TaMo9 (space group P21/m) by r²SCAN => energy above the convex hull 3 meV per atom, cohesive energy per atom 5.92 eV per atom, N(E$_{F}$) 0.53 per eV per atom, bare Sommerfeld coefficient 12.6 mJ/(mol K²), density ρ 10.95 g/cc, SOC-corrected formation energy -0.057 eV per atom
monoclinic La$_{3}$Ni$_{2}$Sn$_{4}$ intermetallic (space group C2/m) by r²SCAN => energy above the convex hull 32 meV per atom, cohesive energy per atom 4.50 eV per atom, N(E$_{F}$) 0.55 per eV per atom, bare Sommerfeld coefficient 11.70 mJ/(mol K²), density ρ 7.07 g/cc, SOC-corrected formation energy -0.711 eV per atom